DFT results

Task: estimate the PET-OMat-S+D3(BJ) (machine-learned potential) result for NiSi3P4 (space group I-42m) (-3% biaxial strain in the (001) plane).
Answer: ΔE vs. the undeformed cell 13.65 meV per atom and average in-plane normal stress (+ tensile, − compressive) -4.424 GPa

Q: What does r2SCAN, of the electrons alone give for LiBr3·2H2O (space group P2/m)?
A: The birefringence Δn is 0.857 and the index of refraction is 1.867.

Task: estimate the r2SCAN+rVV10 result for As2 Ba1 Mg1 O7 (space group P-1).
Answer: volumetric mass density 4.52 g/cm^3, ΔE vs. competing phases 72 meV per atom and cohesive energy E_c 4.89 eV/atom

Q: What does r²SCAN give for As1 B1 O4 Zn4 (space group I-4)?
A: The volumetric mass density is 5.78 g/cm^3, the ΔE vs. competing phases is 201 meV per atom and the cohesive energy E_c is 3.97 eV/atom.